Calculated properties

When V2WCr (space group Fm-3m) is calculated with r²SCAN, the conventional cell volume (Z = 4) is 218.7 Å³.

We ran GGA-PBEsol on Sc3In2YN6 (space group Amm2, #38) and found that its unit cell volume is 293.0 Å³, its number of formula units Z is 2 and its volume per atom is 12.21 Å³.

We ran r2SCAN+rVV10 on As2S3 (space group Pnma) and found that its unit cell volume (Z = 4) is 440.2 Å³ and its volume per atom is 22.01 Å³.

We ran PET-OMAD-S (machine-learned potential) on Al5As4Sb (space group I-4m2, #119) and found that its cell volume V (20 atoms) is 481.0 Å³ and its volume per atom is 24.05 Å³.

When AgAl11O17 (space group Ama2, #40) is calculated with r²SCAN, the unit cell volume (116 atoms) is 1225 Å³.

When K2Fe2Sn3O10 (space group R3) is calculated with r2SCAN+U, the unit-cell volume (hexagonal axes) is 687.5 Å³ and the number of formula units Z is 3.

When CuIn3Si2 (space group P2/m, #10) is calculated with r²SCAN, the unit cell volume (12 atoms) is 271.6 Å³.

We ran GGA-PBEsol on pyrophanite (manganese(II) titanate) and found that its unit cell volume (hexagonal axes) is 313.8 Å³ and its number of formula units Z is 6.

When Li2Os2B (space group P63/mmc, #194) is calculated with r²SCAN, the unit-cell volume is 132.2 Å³ and the number of formula units Z is 2.

We ran r2SCAN+D3 on tantalum(V) chloride (TaCl5) (space group C2/m, #12) and found that its unit cell volume (Z = 12) is 1917 Å³.

We ran r2SCAN+U+rVV10 on CrTiNbO6 (space group Pc) and found that its unit-cell volume (Z = 2) is 192.1 Å³ and its volume per atom is 10.67 Å³.

When RbNa7Co2O6 (space group C2/m) is calculated with r²SCAN, the cell volume V (32 atoms) is 495.7 Å³ and the volume per atom is 15.49 Å³.